With r²SCAN+rVV10, we obtain for Bi$_{3}$Mg$_{2}$PbRb$_{3}$ (P2/c) a cell volume of 675.4 Å³ and a number of formula units Z of 2. Calculations on MnFe5Pt2Ni8 (P1) with DFT-PBEsol yield a cell volume (Z = 1) of 182.9 Å³ and a volume per atom of 11.43 Å³. With DFT-r2SCAN, we obtain for LiRuO3 (R-3) a cell volume (hexagonal axes, 30 atoms) of 315.6 Å³. With r²SCAN+D3(BJ)-ATM, we obtain for BN$_{3}$Sc$_{2}$ (C2/m) a cell volume of 255.9 Å³, a number of atoms in the cell of 24 and a volume per atom of 10.66 Å³. Calculations on Ca$_{2}$NNaTe (C2/m) with DFT-PBEsol (remark: doubtful: it relaxed to a cell whose proportions differ from the given one's by over 8%) yield a cell volume of 216.7 Å³, a number of formula units Z of 2 and a volume per atom of 21.67 Å³. Calculations on FeNi2Ge (Fm-3m) with DFT-r2SCAN yield a cell volume of 186.4 Å³ and a number of atoms in the cell of 16. With SevenNet-0 (machine-learned potential), we obtain for GeSe$_{3}$Y$_{4}$ (P2/c) a cell volume of 393.7 Å³ and a number of formula units Z of 2. With DFT-r2SCAN, we obtain for C49 TiSi2 (Cmcm) a cell volume of 169.9 Å³ and a number of formula units Z of 4. With vdW-DF-cx, we obtain for w-boron nitride a cell volume of 23.80 Å³ and a number of formula units Z of 2. Calculations on LaRu3Si2 (P6/mmm) with DFT-PBEsol yield a cell volume of 97.91 Å³ and a number of atoms in the cell of 6. Calculations on Ba$_{2}$O$_{6}$PbSn (P4/mmm) with SevenNet-0 (machine-learned potential) yield a cell volume (10 atoms) of 156.1 Å³. With DFT-HSE06, we obtain for IrNi$_{5}$TaW (Amm2) a cell volume of 196.5 Å³ and a number of atoms in the cell of 16. With DFT-r2SCAN, we obtain for Al$_{2}$Co$_{2}$Ge$_{2}$Mn$_{2}$Sr (P4mm) a cell volume of 145.1 Å³, a number of formula units Z of 1 and a volume per atom of 16.12 Å³. Calculations on CaLuSi$_{2}$ (Amm2) with DFT-r2SCAN yield a cell volume (8 atoms) of 172.0 Å³. With r²SCAN+rVV10, we obtain for lutetium trichloride (Cmcm) a cell volume (16 atoms) of 365.6 Å³. With DFT-r2SCAN, we obtain for HfMoGa (P4/nmm) a cell volume (6 atoms) of 104.3 Å³ and a volume per atom of 17.38 Å³. With DFT-r2SCAN, we obtain for AsBa$_{5}$Ga$_{5}$ (P$\bar{6}$m2) a cell volume (11 atoms) of 326.5 Å³. Calculations on InGaNSb (R3m) with PET-OMat-S (machine-learned potential) yield a cell volume (hexagonal axes, Z = 3) of 268.9 Å³. With DFT-PBEsol, we obtain for BaLi$_{2}$O$_{7}$Ta$_{2}$ (I4/mmm) a cell volume (24 atoms) of 287.9 Å³. Calculations on AsMgPSi (I2$_{1}$2$_{1}$2$_{1}$) with DFT-HSE06 yield a cell volume (16 atoms) of 353.0 Å³ and a volume per atom of 22.06 Å³. With DFT-r2SCAN, we obtain for CdSe$_{2}$Zn (P3m1) a cell volume (16 atoms) of 412.1 Å³ and a volume per atom of 25.76 Å³. Calculations on Pt$_{3}$V$_{2}$ (I4/mmm) with MACE-MPA-0 (machine-learned potential) yield a cell volume of 145.7 Å³ and a number of atoms in the cell of 10. Calculations on C14H12Br4 (P-1) with SevenNet-0+D3(BJ) (machine-learned potential) yield a cell volume of 361.3 Å³ and a number of atoms in the cell of 30. With DFT-r2SCAN, we obtain for HfO$_{8}$Pb$_{6}$ (Fm$\bar{3}$m) a cell volume (Z = 4) of 1082 Å³.